Computed values

revPBE predicts that W2YbLiO8 [P2/c] has a total magnetization per formula unit of 1.00 μ_B.
DFT (r2SCAN) gives OsCr2V3Si2 [Pmm2] a total magnetization per formula unit of 0.00 μ_B.
DFT (r2SCAN) gives RhPrSi2 [Cmcm] (remark: 4f moments left out) a total magnetization per formula unit of 0.00 μ_B.
optB86b-vdW gives tsumoite (bismuth monotelluride) a total magnetization per formula unit of 0.00 μ_B.
DFT (r2SCAN) gives ZnPtGe [F-43m] a total magnetization per formula unit of 0.00 μ_B.
DFT (r2SCAN) gives TlAu [P4/nmm] a total magnetization per formula unit of 0.00 μ_B.
PBE+U predicts that Ag2CoGe2O6 [Fdd2] (remark: another spin order may be lower) has a total magnetization per formula unit of 3.00 μ_B.
DFT (r2SCAN) gives Bi4O7 [P-1] a total magnetization per formula unit of 0.00 μ_B.
DFT (r2SCAN) predicts that Ca5Al5Sn [P-6m2] has a total magnetization per formula unit of 0.00 μ_B.
DFT (r2SCAN) predicts that Bi2Co3Mn3 [P-6m2] has a total magnetization per formula unit of 0.00 μ_B.
DFT (r2SCAN) predicts that K3GaO3 [C2/m] has a total magnetization per formula unit of 0.00 μ_B.
HSE06+D3 predicts that InCu2BSe4 [I-4] has a total magnetization per formula unit of 0.00 μ_B.
hybrid DFT (HSE06) predicts that GaPd2Mn [I4/mmm] has a total magnetization per formula unit of 4.59 μ_B.
DFT (r2SCAN) gives inverse Heusler AlCoFe2 a total magnetization per formula unit of 6.15 μ_B.
DFT (r2SCAN) gives InPt2Sc [P63/mmc] a total magnetization per formula unit of 0.00 μ_B.
DFT-PBEsol predicts that Sc2Co3Pt [R-3m] has a total magnetization per formula unit of 2.69 μ_B.